Simulation summary

## Ni2Ge (Pnma)
r²SCAN results
electron phonon coupling lambda: 0.33
three lowest branches share of lambda: 30 %
superconducting temperature: 0.00 K
superconducting temperature anisotropic: 0.00 K
Sommerfeld coefficient with phonon enhancement: 5.3 mJ/(K² mol of formula units)
states of both spins at Fermi level: 0.57 per eV per atom

## KBiGeS4 (P21/c)
r²SCAN+rVV10 results
elastic constant (C11): 63.9 GPa
elastic constant (C12): 7.8 GPa
elastic constant (C13): 12.1 GPa
elastic constant (C22): 51.9 GPa
elastic constant (C23): 6.2 GPa
elastic constant (C33): 39.2 GPa

## TlS2 (I4/mcm)
r²SCAN+rVV10 results
volume: 23.6 Å³/atom

## C19H14O2 (P-1, triclinic)
r²SCAN+rVV10 results
energy above hull: 195 meV/atom
cohesive energy: 5.36 eV/atom
density: 1.39 g/cm³

## La3Si6N11 (P4bm, tetragonal), 1s core orbital of nitrogen
HSE results
binding energy from the valence band top: 394.61 eV

## orthorhombic NaBF4
HSE results
theoretical band gap: 10.26 eV

## Cd4Te3Se (Pmm2)
r²SCAN and r²SCAN+rVV10 results
remark: signs depend on the cell's orientation
Pockels coefficient (r42): 5.24 pm/V
Pockels coefficient (r23): 5.08 pm/V
Pockels coefficient (r51): -5.08 pm/V
Pockels coefficient (r13): -5.06 pm/V
Pockels coefficient (r33): -0.06 pm/V

## NaHgSb (P4/nmm, tetragonal)
DFT-LDA results
formation energy: -0.26 eV/atom

## Rb4NaMg3F12 (Im-3m)
r²SCAN results
plasma frequency: 0.84 eV
rms Fermi velocity: 0.74 ×10⁵ m/s
resistivity times mean free path: 54.4 ×10⁻¹⁶ Ω m²
spin polarisation of current: -100 %

## Fe3Cr2Ti(PO4)6 (P1)
r²SCAN+U results
nearest neighbours (P–O): 1.50 Å
nearest neighbours (Ti–O): 1.87 Å
nearest neighbours (Fe–O): 1.91 Å
nearest neighbours (Cr–O): 2.03 Å

## Ba2Gd2Si4O13 (C2/c, monoclinic)
r²SCAN results
mean Bader basin volume (Ba): 23.7 Å³
mean Bader basin volume (Gd): 14.4 Å³
mean Bader basin volume (Si): 2.8 Å³
mean Bader basin volume (O): 15.4 Å³

## Gd2MgO4 (P21/m, monoclinic)
r²SCAN results
remark: the magnetic order is undecided
magnetic moment: 0.00 μB/atom